{"compound": "K6CrP4", "space_group": "P63mc", "method": "r2SCAN+rVV10", "magnetic moment [μB/formula unit]": 0.00}